Formula  Symmetry  Functional  Result  measured
Tm2O2(CN2)  P-3m1  r²SCAN shifted to the HSE06 gap  refractive index at long wavelengths 1.94; electronic permittivity 3.78; refractive index at 589 nm 1.98; birefringence at long wavelengths 0.337; birefringence at 589 nm 0.368; Abbe number 40  -
sodium osmium nitride (Na4OsN3)  Cc  r²SCAN shifted to the HSE06 gap  refractive index at long wavelengths 2.09; electronic permittivity 4.36; refractive index at 589 nm 2.03; birefringence at long wavelengths 0.265; birefringence at 589 nm 0.372; onset of direct absorption at 1 per μm 1.79 eV  -
lithium thallium cerium sulfide (LiTlCe2S4)  Cmcm  r²SCAN+rVV10 shifted to the HSE06 gap  refractive index at long wavelengths 2.21; electronic permittivity 4.87; refractive index at 589 nm 2.28; birefringence at long wavelengths 0.036; birefringence at 589 nm 0.041; onset of direct absorption at 1 per μm 2.73 eV  -
rubidium strontium cadmium fluoride (Rb2SrCdF6)  Fm-3m  r²SCAN shifted to the HSE06 gap  refractive index at long wavelengths 1.45; electronic permittivity 2.10; refractive index at 589 nm 1.46; Abbe number 88; onset of direct absorption at 1 per μm 7.33 eV; calculated onset above band gap 0.56 eV  -
Gd2Si2O7  P4_12_12  r²SCAN shifted to the HSE06 gap  refractive index at long wavelengths 1.77; electronic permittivity 3.12; refractive index at 589 nm 1.78; birefringence at long wavelengths 0.022; birefringence at 589 nm 0.023; Abbe number 66  -
C10H12Br10S8  P-1  r²SCAN+rVV10 shifted to the HSE06 gap  refractive index at long wavelengths 2.19; electronic permittivity 4.80; refractive index at 589 nm 2.48; birefringence at long wavelengths 0.863; birefringence at 589 nm 1.233; onset of direct absorption at 1 per μm 2.32 eV  -
rubidium barium palladium fluoride (RbBaPdF6)  Imma  r²SCAN shifted to the HSE06 gap  refractive index at long wavelengths 1.62; electronic permittivity 2.64; refractive index at 589 nm 1.70; birefringence at long wavelengths 0.178; birefringence at 589 nm 0.321; Abbe number 8.1  -
manganochromite (MnCr2O4)  -  r²SCAN+U shifted to the HSE06 gap  refractive index at long wavelengths 2.11; electronic permittivity 4.45; refractive index at 589 nm 2.17; Abbe number 26; onset of direct absorption at 1 per μm 4.17 eV; calculated onset above band gap 0.26 eV  -
C14H16N6O2  Cc  r²SCAN+rVV10 shifted to the HSE06 gap  refractive index at long wavelengths 1.78; electronic permittivity 3.15; refractive index at 589 nm 1.84; birefringence at long wavelengths 0.175; birefringence at 589 nm 0.231; Abbe number 14  -
Ca6P2NCl3  C2/m  r²SCAN shifted to the HSE06 gap  refractive index at long wavelengths 2.19; electronic permittivity 4.81; refractive index at 589 nm 2.35; birefringence at long wavelengths 0.059; birefringence at 589 nm 0.110; onset of direct absorption at 1 per μm 2.87 eV  -
potassium strontium neptunium oxide (K4SrNp3O12)  Im-3m  r²SCAN shifted to the HSE06 gap  refractive index at long wavelengths 1.97; electronic permittivity 3.88; refractive index at 589 nm 2.03; Abbe number 23; onset of direct absorption at 1 per μm 4.29 eV; calculated onset above band gap 0.67 eV  -
Cs4PoSe  P4/mmm  r²SCAN+rVV10 shifted to the HSE06 gap  refractive index at long wavelengths 1.94; electronic permittivity 3.77; refractive index at 589 nm 2.09; birefringence at long wavelengths 0.011; birefringence at 589 nm 0.014; onset of direct absorption at 1 per μm 2.86 eV  -
C12H12Cl4N2O2Pu  P-1  r²SCAN+rVV10 shifted to the HSE06 gap  refractive index at long wavelengths 1.88; electronic permittivity 3.54; refractive index at 589 nm 1.98; birefringence at long wavelengths 0.432; birefringence at 589 nm 0.563; onset of direct absorption at 1 per μm 3.07 eV  -
C14H12Cl2N2O  P-1  r²SCAN+rVV10 shifted to the HSE06 gap  refractive index at long wavelengths 1.88; electronic permittivity 3.53; refractive index at 589 nm 1.98; birefringence at long wavelengths 0.417; birefringence at 589 nm 0.528; Abbe number 10  -
C2H6BaN4O5  P21/c  r²SCAN+rVV10 shifted to the HSE06 gap  refractive index at long wavelengths 1.65; electronic permittivity 2.73; refractive index at 589 nm 1.67; birefringence at long wavelengths 0.182; birefringence at 589 nm 0.196; Abbe number 45  -
Bi5O7Br  Cmce  r²SCAN+rVV10 shifted to the HSE06 gap  refractive index at long wavelengths 2.26; electronic permittivity 5.09; refractive index at 589 nm 2.34; birefringence at long wavelengths 0.029; birefringence at 589 nm 0.033; Abbe number 20  -
PbCu2TeO6  P1  r²SCAN shifted to the HSE06 gap  refractive index at long wavelengths 2.20; electronic permittivity 4.84; refractive index at 589 nm 2.35; birefringence at long wavelengths 0.192; birefringence at 589 nm 0.317; Abbe number 7.2  -
SrNi3(CO3)4  R32  r²SCAN+U shifted to the HSE06 gap  refractive index at long wavelengths 1.75; electronic permittivity 3.07; refractive index at 589 nm 1.77; birefringence at long wavelengths 0.191; birefringence at 589 nm 0.203; Abbe number 48  -
VIrSn intermetallic  F-43m  r²SCAN shifted to the HSE06 gap  refractive index at long wavelengths 4.87; electronic permittivity 23.8; refractive index at 589 nm 5.57; onset of direct absorption at 1 per μm 1.68 eV; calculated onset above band gap 0.43 eV; onset of direct absorption at 10 per μm 1.68 eV  -
Rb3MoO3F3  R3  r²SCAN shifted to the HSE06 gap  refractive index at long wavelengths 1.65; electronic permittivity 2.74; refractive index at 589 nm 1.68; birefringence at long wavelengths 0.126; birefringence at 589 nm 0.142; Abbe number 36  Rb3MoO3F3 (phase not stated): refractive index 1.583 (at 589 nm)
magnesium titanium fluoride (MgTiF6)  Fm-3m  r²SCAN shifted to the HSE06 gap  refractive index at long wavelengths 1.47; electronic permittivity 2.17; refractive index at 589 nm 1.49; Abbe number 48; onset of direct absorption at 1 per μm 6.90 eV; calculated onset above band gap 0.04 eV  -
rubidium sodium manganese bromide (Rb3Na3MnBr8)  R-3m  r²SCAN+U+rVV10 shifted to the HSE06 gap  refractive index at long wavelengths 1.67; electronic permittivity 2.78; refractive index at 589 nm 1.69; birefringence at long wavelengths 0.010; birefringence at 589 nm 0.011; Abbe number 35  -
Zr2Ni2InBi  I-42d  r²SCAN shifted to the HSE06 gap  refractive index at long wavelengths 4.71; electronic permittivity 22.2; refractive index at 589 nm 4.55; birefringence at long wavelengths 0.005; birefringence at 589 nm 0.019; onset of direct absorption at 1 per μm 0.73 eV  -
KBC4N4  I4_1/a  r²SCAN shifted to the HSE06 gap  refractive index at long wavelengths 1.56; electronic permittivity 2.43; refractive index at 589 nm 1.57; birefringence at long wavelengths 0.016; birefringence at 589 nm 0.017; Abbe number 49  -
C4H2O4N2  P21/c  r²SCAN+rVV10 shifted to the HSE06 gap  refractive index at long wavelengths 1.78; electronic permittivity 3.18; refractive index at 589 nm 1.83; birefringence at long wavelengths 0.404; birefringence at 589 nm 0.447; Abbe number 24  -
lead mercury fluoride (PbHg2F8)  I-42m  r²SCAN shifted to the HSE06 gap  refractive index at long wavelengths 1.80; electronic permittivity 3.23; refractive index at 589 nm 1.87; birefringence at long wavelengths 0.001; birefringence at 589 nm 0.004; onset of direct absorption at 1 per μm 2.82 eV  -
C12H9NO3S2  P-1  r²SCAN+rVV10 shifted to the HSE06 gap  refractive index at long wavelengths 1.94; electronic permittivity 3.77; refractive index at 589 nm 2.08; birefringence at long wavelengths 0.549; birefringence at 589 nm 0.770; Abbe number 6.1  -
cobalt gallium selenide (CoGa2Se4)  I-4  r²SCAN shifted to the HSE06 gap  refractive index at long wavelengths 2.55; electronic permittivity 6.50; refractive index at 589 nm 2.75; birefringence at long wavelengths 0.033; birefringence at 589 nm 0.056; onset of direct absorption at 1 per μm 2.79 eV  -
silver aluminum telluride (AgAl5Te8)  C2  r²SCAN+rVV10 shifted to the HSE06 gap  refractive index at long wavelengths 2.74; electronic permittivity 7.50; refractive index at 589 nm 3.06; birefringence at long wavelengths 0.023; birefringence at 589 nm 0.093; onset of direct absorption at 1 per μm 2.20 eV  -
barium silver arsenide (Ba2AgAs)  R-3m  r²SCAN+rVV10 shifted to the HSE06 gap  refractive index at long wavelengths 3.09; electronic permittivity 9.53; refractive index at 589 nm 4.14; birefringence at long wavelengths 0.083; birefringence at 589 nm 0.070; onset of direct absorption at 1 per μm 1.21 eV  -
manganese platinum bromide (Mn2PtBr8)  C2/m  r²SCAN+U+rVV10 shifted to the HSE06 gap  refractive index at long wavelengths 2.34; electronic permittivity 5.47; refractive index at 589 nm 2.83; birefringence at long wavelengths 0.298; birefringence at 589 nm 0.616; onset of direct absorption at 1 per μm 2.37 eV  -
As2Se2S  R-3m  r²SCAN+rVV10 shifted to the HSE06 gap  refractive index at long wavelengths 5.01; electronic permittivity 25.1; refractive index at 589 nm 6.59; birefringence at long wavelengths 0.717; birefringence at 589 nm 1.544; onset of direct absorption at 1 per μm 1.07 eV  As2Se2S (amorphous): refractive index 2.7 (at 1550 nm)